DFT results

La2 N3 V1 (space group No. 15) / DFT (r2SCAN) / principal EFG component V$_{zz}$ at the V site -4.17 ×10²¹ V/m² / η of the EFG at V 0.58 / absolute value of the nuclear quadrupole coupling constant of vanadium 5.24 MHz / highest ν$_{NQR}$(V) 1.08 MHz
C16H8Cl3Cu2N4S4Se4 (space group P-1) / r2SCAN+rVV10 / principal EFG component V$_{zz}$ at the Cu site -4.15 ×10²¹ V/m² / η of the EFG at Cu 0.47 / absolute value of the nuclear quadrupole coupling constant of copper 22.1 MHz / highest ν$_{NQR}$(Cu) 11.4 MHz
C14 Laves phase ThMn2 (space group P63/mmc) / DFT (r2SCAN) / principal EFG component V$_{zz}$ at the Th site -8.09 ×10²¹ V/m² / η of the EFG at Th 0.19 / absolute value of the nuclear quadrupole coupling constant of thorium 609 MHz / highest ν$_{NQR}$(Th) 181 MHz
Co1 Fe1 Mn1 O4 (space group No. 91) / r2SCAN+U / principal EFG component V$_{zz}$ at the Co site -2.15 ×10²¹ V/m² / η of the EFG at Co 0.68 / absolute value of the nuclear quadrupole coupling constant of cobalt 21.9 MHz / highest ν$_{NQR}$(Co) 4.46 MHz / principal EFG component V$_{zz}$ at the Mn site -4.24 ×10²¹ V/m² / η of the EFG at Mn 0.32
C1 Lu2 Te1 (space group No. 194) / DFT (r2SCAN) / principal EFG component V$_{zz}$ at the Te site 11.3 ×10²¹ V/m² / η of the EFG at Te 0.00
Al6 Ba2 Ga3 (space group No. 189) / DFT (r2SCAN) / principal EFG component V$_{zz}$ at the Ba site 0.33 ×10²¹ V/m² / η of the EFG at Ba 0.00 / absolute value of the nuclear quadrupole coupling constant of barium 1.90 MHz / highest ν$_{NQR}$(Ba) 0.949 MHz / principal EFG component V$_{zz}$ at the Ga site -1.10 ×10²¹ V/m² / η of the EFG at Ga 0.56
BiMnO(AsO4) (space group P-1) / r2SCAN+U / principal EFG component V$_{zz}$ at the Bi site -76.4 ×10²¹ V/m² / η of the EFG at Bi 0.40 / absolute value of the nuclear quadrupole coupling constant of bismuth 780 MHz / highest ν$_{NQR}$(Bi) 128 MHz / principal EFG component V$_{zz}$ at the Mn site 2.60 ×10²¹ V/m² / η of the EFG at Mn 0.05
Ag4 Ga4 In1 (space group No. 137) / DFT (r2SCAN) / principal EFG component V$_{zz}$ at the Ga site -3.48 ×10²¹ V/m² / η of the EFG at Ga 0.09 / absolute value of the nuclear quadrupole coupling constant of gallium 14.4 MHz / highest ν$_{NQR}$(Ga) 7.20 MHz
La1 Te4 Y3 (space group No. 65) / r2SCAN+rVV10 / principal EFG component V$_{zz}$ at the La site 0.21 ×10²¹ V/m² / η of the EFG at La 0.30 / absolute value of the nuclear quadrupole coupling constant of lanthanum 1.03 MHz / highest ν$_{NQR}$(La) 0.219 MHz
thallous carbonate (space group No. 12) / r2SCAN+rVV10 / principal EFG component V$_{zz}$ at the C site 2.86 ×10²¹ V/m² / η of the EFG at C 0.12
sodium hexafluorotantalate (space group No. 225) / DFT (r2SCAN) / principal EFG component V$_{zz}$ at the Na site 0.00 ×10²¹ V/m² / principal EFG component V$_{zz}$ at the Ta site 0.00 ×10²¹ V/m² / principal EFG component V$_{zz}$ at the F site 4.70 ×10²¹ V/m² / η of the EFG at F 0.00
Cs1 K1 O3 Si1 (space group No. 2) / DFT (r2SCAN) / principal EFG component V$_{zz}$ at the Cs site 4.79 ×10²¹ V/m² / η of the EFG at Cs 0.52 / absolute value of the nuclear quadrupole coupling constant of cesium 0.397 MHz / highest ν$_{NQR}$(Cs) 0.083 MHz / principal EFG component V$_{zz}$ at the K site -1.89 ×10²¹ V/m² / η of the EFG at K 0.41
Ge3 Ni12 Sb1 (space group No. 123) / DFT (r2SCAN) / principal EFG component V$_{zz}$ at the Sb site 3.51 ×10²¹ V/m² / η of the EFG at Sb 0.00 / absolute value of the nuclear quadrupole coupling constant of antimony 46.1 MHz / highest ν$_{NQR}$(Sb) 13.8 MHz
Ho3CuSiSe7 (space group P63) / DFT (r2SCAN) / principal EFG component V$_{zz}$ at the Cu site 8.23 ×10²¹ V/m² / η of the EFG at Cu 0.00 / absolute value of the nuclear quadrupole coupling constant of copper 43.8 MHz / highest ν$_{NQR}$(Cu) 21.9 MHz / principal EFG component V$_{zz}$ at the Si site -0.59 ×10²¹ V/m² / η of the EFG at Si 0.00
La1 Mg9 Y2 (space group No. 166) / DFT (r2SCAN) / principal EFG component V$_{zz}$ at the La site -3.31 ×10²¹ V/m² / η of the EFG at La 0.00 / absolute value of the nuclear quadrupole coupling constant of lanthanum 16.5 MHz / highest ν$_{NQR}$(La) 3.54 MHz
Cu1 La2 Ni2 (space group No. 127) / DFT (r2SCAN) / principal EFG component V$_{zz}$ at the La site -5.19 ×10²¹ V/m² / η of the EFG at La 0.63 / absolute value of the nuclear quadrupole coupling constant of lanthanum 25.9 MHz / highest ν$_{NQR}$(La) 5.31 MHz / principal EFG component V$_{zz}$ at the Ni site 5.25 ×10²¹ V/m² / η of the EFG at Ni 0.07
LaMgBi2 (space group P4/mmm) / r2SCAN+rVV10 / principal EFG component V$_{zz}$ at the La site -4.30 ×10²¹ V/m² / η of the EFG at La 0.00 / absolute value of the nuclear quadrupole coupling constant of lanthanum 21.4 MHz / highest ν$_{NQR}$(La) 4.59 MHz / principal EFG component V$_{zz}$ at the Mg site 0.49 ×10²¹ V/m² / η of the EFG at Mg 0.00
Ba1 Mg1 Pt2 Zn1 (space group No. 119) / DFT (r2SCAN) / principal EFG component V$_{zz}$ at the Ba site 6.39 ×10²¹ V/m² / η of the EFG at Ba 0.00 / absolute value of the nuclear quadrupole coupling constant of barium 36.4 MHz / highest ν$_{NQR}$(Ba) 18.2 MHz / principal EFG component V$_{zz}$ at the Mg site 0.63 ×10²¹ V/m² / η of the EFG at Mg 0.00
F12 Sb2 Sr1 (space group No. 2) / r2SCAN+rVV10 / principal EFG component V$_{zz}$ at the Sr site -2.74 ×10²¹ V/m² / η of the EFG at Sr 0.51 / absolute value of the nuclear quadrupole coupling constant of strontium 20.2 MHz / highest ν$_{NQR}$(Sr) 3.30 MHz / principal EFG component V$_{zz}$ at the Sb site 3.56 ×10²¹ V/m² / η of the EFG at Sb 0.61
La2Co (space group P-1) / DFT (r2SCAN) / principal EFG component V$_{zz}$ at the Co site 10.5 ×10²¹ V/m² / η of the EFG at Co 0.43 / absolute value of the nuclear quadrupole coupling constant of cobalt 107 MHz / highest ν$_{NQR}$(Co) 22.5 MHz
lanthanum manganite (space group No. 194) / r2SCAN+U / principal EFG component V$_{zz}$ at the La site 14.1 ×10²¹ V/m² / η of the EFG at La 0.00 / absolute value of the nuclear quadrupole coupling constant of lanthanum 70.1 MHz / highest ν$_{NQR}$(La) 15.0 MHz / principal EFG component V$_{zz}$ at the Mn site -7.21 ×10²¹ V/m² / η of the EFG at Mn 0.00
CaY2Au2 (space group P4/mbm) / DFT (r2SCAN) / principal EFG component V$_{zz}$ at the Ca site 3.88 ×10²¹ V/m² / η of the EFG at Ca 0.00 / absolute value of the nuclear quadrupole coupling constant of calcium 3.83 MHz / highest ν$_{NQR}$(Ca) 0.820 MHz / principal EFG component V$_{zz}$ at the Y site 5.09 ×10²¹ V/m² / η of the EFG at Y 0.26
batisite (Na$_{2}$BaTi$_{2}$Si$_{4}$O$_{14}$) (space group No. 46) / DFT (r2SCAN) / principal EFG component V$_{zz}$ at the Ba site 13.7 ×10²¹ V/m² / η of the EFG at Ba 0.28 / absolute value of the nuclear quadrupole coupling constant of barium 78.3 MHz / highest ν$_{NQR}$(Ba) 39.7 MHz
K6Si2OS6 (space group P21/c) / r2SCAN+rVV10 / principal EFG component V$_{zz}$ at the Si site 0.84 ×10²¹ V/m² / η of the EFG at Si 0.18 / principal EFG component V$_{zz}$ at the O site 9.68 ×10²¹ V/m² / η of the EFG at O 0.12 / absolute value of the nuclear quadrupole coupling constant of oxygen 5.99 MHz / highest ν$_{NQR}$(O) 1.79 MHz